Simulation summary

## Sc4GeTe4 (space group C2/m), holes
HSE06 + SOC results
Seebeck coefficient at 300 K (doping 1e+18 per cm³): -21 μV/K
Seebeck coefficient at 300 K (doping 1e+19 per cm³): -20 μV/K
Seebeck coefficient at 300 K (doping 1e+20 per cm³): -10 μV/K
Seebeck coefficient at 300 K (doping 1e+21 per cm³): 12 μV/K

## thallium aluminum molybdate (space group P-3m1), holes
r2SCAN + SOC results
Seebeck coefficient at 300 K (doping 1e+18 per cm³): 710 μV/K
Seebeck coefficient at 300 K (doping 1e+19 per cm³): 512 μV/K
Seebeck coefficient at 300 K (doping 1e+20 per cm³): 316 μV/K
Seebeck coefficient at 300 K (doping 1e+21 per cm³): 145 μV/K

## BaHI (space group P4/nmm), electrons
HSE06 + SOC results
Seebeck coefficient at 300 K (doping 1e+18 per cm³): -401 μV/K
Seebeck coefficient at 300 K (doping 1e+19 per cm³): -211 μV/K
Seebeck coefficient at 300 K (doping 1e+20 per cm³): -67 μV/K

## CeHf7O16 (space group P1), electrons
HSE06 + SOC results
remark: The electrons are so heavy that they may hop rather than move in bands, which the calculation assumes
Seebeck coefficient at 300 K (doping 1e+18 per cm³): -808 μV/K
Seebeck coefficient at 300 K (doping 1e+19 per cm³): -609 μV/K
Seebeck coefficient at 300 K (doping 1e+20 per cm³): -411 μV/K
Seebeck coefficient at 300 K (doping 1e+21 per cm³): -210 μV/K

## Bi3SbTe6 (space group P21/m), electrons
HSE06 + SOC results
Seebeck coefficient at 300 K (doping 1e+18 per cm³): -501 μV/K
Seebeck coefficient at 300 K (doping 1e+19 per cm³): -306 μV/K
Seebeck coefficient at 300 K (doping 1e+20 per cm³): -123 μV/K
Seebeck coefficient at 300 K (doping 1e+21 per cm³): -23 μV/K

## HfSeS (space group P3m1), holes
r2SCAN + SOC results
remark: The undoped crystal's own electrons and holes change the coefficient by 10 μV/K or more up to 10¹⁸ per cm³ at 900 K, and the second set's often at heavier doping and lower temperature too. Those values hang on the gap, and on giving electrons and holes the same relaxation time. r2SCAN usually makes a gap too narrow. HSE06 gives these bands a gap of 1.28 eV
Seebeck coefficient at 300 K (doping 1e+18 per cm³): 425 μV/K
Seebeck coefficient at 300 K (doping 1e+19 per cm³): 237 μV/K
Seebeck coefficient at 300 K (doping 1e+20 per cm³): 108 μV/K
Seebeck coefficient at 300 K (doping 1e+21 per cm³): 38 μV/K

## NdTe2 (space group P4/nmm), electrons
r2SCAN + SOC results
remark: The undoped crystal's own electrons and holes change the coefficient by 10 μV/K or more up to 10²⁰ per cm³ at 300 K, up to 10²¹ at 600 K and up to 10²¹ at 900 K, and the second set's often at heavier doping and lower temperature too. Those values, of which some even have their sign reversed, hang on the overlap, and on giving electrons and holes the same relaxation time. r2SCAN can close a real gap
Seebeck coefficient at 300 K (doping 1e+18 per cm³): 1 μV/K
Seebeck coefficient at 300 K (doping 1e+19 per cm³): 1 μV/K
Seebeck coefficient at 300 K (doping 1e+20 per cm³): 1 μV/K
Seebeck coefficient at 300 K (doping 1e+21 per cm³): -1 μV/K

## Cu3TaTe3Se (space group R3m), electrons
r2SCAN + SOC results
remark: The undoped crystal's own electrons and holes change the coefficient by 10 μV/K or more up to 10¹⁸ per cm³ at 900 K, and the second set's often at heavier doping and lower temperature too. Those values hang on the gap, and on giving electrons and holes the same relaxation time. r2SCAN usually makes a gap too narrow. HSE06 gives these bands a gap of 1.60 eV
Seebeck coefficient at 300 K (doping 1e+18 per cm³): -621 μV/K
Seebeck coefficient at 300 K (doping 1e+19 per cm³): -423 μV/K
Seebeck coefficient at 300 K (doping 1e+20 per cm³): -229 μV/K
Seebeck coefficient at 300 K (doping 1e+21 per cm³): -69 μV/K

## Co2PdNb4Se12 (space group C2/m), holes
r2SCAN + SOC results
remark: The undoped crystal's own electrons and holes change the coefficient by 10 μV/K or more up to 10²⁰ per cm³ at 300 K, up to 10²¹ at 600 K and up to 10²¹ at 900 K, and the second set's often at heavier doping and lower temperature too. Those values, of which some even have their sign reversed, hang on the overlap, and on giving electrons and holes the same relaxation time. r2SCAN can close a real gap
Seebeck coefficient at 300 K (doping 1e+18 per cm³): -29 μV/K
Seebeck coefficient at 300 K (doping 1e+19 per cm³): -26 μV/K
Seebeck coefficient at 300 K (doping 1e+21 per cm³): 20 μV/K

## Zn3GaRhO6 (space group R3m), electrons
HSE06 + SOC results
Seebeck coefficient at 300 K (doping 1e+18 per cm³): -358 μV/K
Seebeck coefficient at 300 K (doping 1e+19 per cm³): -172 μV/K
Seebeck coefficient at 300 K (doping 1e+20 per cm³): -50 μV/K

## La2Ti4O11 (space group C2/c), electrons
r2SCAN + SOC results
remark: The electrons are so heavy that they may hop rather than move in bands, which the calculation assumes
Seebeck coefficient at 300 K (doping 1e+18 per cm³): -743 μV/K
Seebeck coefficient at 300 K (doping 1e+19 per cm³): -545 μV/K
Seebeck coefficient at 300 K (doping 1e+20 per cm³): -347 μV/K

## BaCO3 (space group R3m), holes
r2SCAN + SOC results
Seebeck coefficient at 300 K (doping 1e+18 per cm³): 647 μV/K
Seebeck coefficient at 300 K (doping 1e+19 per cm³): 449 μV/K
Seebeck coefficient at 300 K (doping 1e+20 per cm³): 256 μV/K
Seebeck coefficient at 300 K (doping 1e+21 per cm³): 98 μV/K

## CaMg2SbAs (space group P3m1), holes
r2SCAN + SOC results
remark: The undoped crystal's own electrons and holes change the coefficient by 10 μV/K or more up to 10¹⁸ per cm³ at 900 K, and the second set's often at heavier doping and lower temperature too. Those values hang on the gap, and on giving electrons and holes the same relaxation time. r2SCAN usually makes a gap too narrow. HSE06 gives these bands a gap of 1.36 eV
Seebeck coefficient at 300 K (doping 1e+18 per cm³): 410 μV/K
Seebeck coefficient at 300 K (doping 1e+19 per cm³): 228 μV/K
Seebeck coefficient at 300 K (doping 1e+20 per cm³): 97 μV/K
Seebeck coefficient at 300 K (doping 1e+21 per cm³): 27 μV/K

## Rb2SnAs2 (space group Ibam), electrons
HSE06 + SOC results
Seebeck coefficient at 300 K (doping 1e+18 per cm³): -284 μV/K
Seebeck coefficient at 300 K (doping 1e+19 per cm³): -121 μV/K
Seebeck coefficient at 300 K (doping 1e+20 per cm³): -109 μV/K
Seebeck coefficient at 300 K (doping 1e+21 per cm³): -69 μV/K

## Y3BiO7 (space group Cmcm), electrons
HSE06 + SOC results
Seebeck coefficient at 300 K (doping 1e+18 per cm³): -439 μV/K
Seebeck coefficient at 300 K (doping 1e+19 per cm³): -246 μV/K
Seebeck coefficient at 300 K (doping 1e+20 per cm³): -89 μV/K
Seebeck coefficient at 300 K (doping 1e+21 per cm³): -23 μV/K

## TlC3H2S (space group P-1), electrons
HSE06 + SOC results
Seebeck coefficient at 300 K (doping 1e+18 per cm³): -456 μV/K
Seebeck coefficient at 300 K (doping 1e+19 per cm³): -266 μV/K
Seebeck coefficient at 300 K (doping 1e+20 per cm³): -129 μV/K
Seebeck coefficient at 300 K (doping 1e+21 per cm³): -56 μV/K